Computed values

cubic perovskite CsPbI3 by revPBE -> unit cell volume 277.3 Å³, number of formula units Z 1
CdMg3S3Se (Amm2) by DFT-PBEsol -> volume of the unit cell 382.6 Å³, number of atoms in the cell 16
AlSb by DFT-HSE06 -> unit cell volume 235.0 Å³, number of atoms in the cell 8
Sr2SbNbO6 (Pmm2) by DFT-PBEsol -> unit cell volume 159.3 Å³, number of formula units Z 1
KB6 (Pm-3m) by PBE+D3 -> unit cell volume (7 atoms) 73.71 Å³
Ti6NbWFe4 (I4/mmm) by DFT-PBEsol -> volume of the conventional unit cell (Z = 2) 330.1 Å³
VSnSe4 (P-3m1) by PBE+D3(BJ) -> conventional cell volume 134.3 Å³, number of atoms in the cell 6
SrGeH6 (Fm-3m) by rev-vdW-DF2 -> conventional cell volume 531.7 Å³, number of formula units Z 4
kesterite Cu2ZnSnSe4 (I-4) by PET-OMAD-S (machine-learned potential) -> volume of the unit cell (16 atoms) 362.0 Å³
Mg3Pb5S7Se (R3m) by DFT-PBEsol -> unit cell volume (hexagonal axes, Z = 3) 1097 Å³
MgRuIrAl (F-43m) by DFT-r2SCAN -> conventional cell volume (Z = 4) 222.9 Å³
AgCmO2 (R-3m) by DFT-r2SCAN -> volume of the unit cell (hexagonal axes, 12 atoms) 217.3 Å³